Calculated properties

Fe2Rh3 in C2/m
functional: r2SCAN
unit cell volume: 133.5 Å³
number of formula units Z: 2
volume per atom: 13.35 Å³